First-principles data

C20H11ClN2O3 (space group P-1); HSE06; computed band gap: 1.66 eV
cesium copper scandium sulfide CsCuSc2S4 (space group Cmcm); HSE06; computed band gap: 1.84 eV